Calculated properties

CuNi3O4 in Cmmm, No. 65, (010) slab, CuNiO2-terminated, with O beneath, from the bulk band edges | r2SCAN+U | E_vac − E_VBM 4.12 eV
SnN2Se2 in C2/m, No. 12, (001) slab, Se-terminated, with Sn beneath, from the bulk band edges | r2SCAN+rVV10 | E_vac − E_VBM 6.35 eV
Mg3TeSe2 in Cc, No. 9, (33-1) slab, Mg-terminated, with Mg2TeSe2 beneath, from the bulk band edges | hybrid DFT (HSE06) | E_vac − E_VBM 6.46 eV
RbAu in Pm-3m, (100) surface, ending in half a plane of Au over Rb, from the bulk band edges | DFT (r2SCAN) | E_vac − E_VBM 4.81 eV